DFT results

We ran DFT (r2SCAN) on AsCK2O7P [P21/m] and found that its average electron effective mass is 1.40 mₑ.
We ran hybrid DFT (HSE06) on Al3Ge3Ni4Ta2 [I4/mmm] and found that its electronic DOS in a window of about ±0.4 eV centered on the Fermi energy is 0.198 states/eV per atom.